* Mg₂Zn₃S₂Se₃ in Imm2, no. 44: B3LYP cell volume 475.5 Å³, number of formula units Z 2, volume per atom 23.77 Å³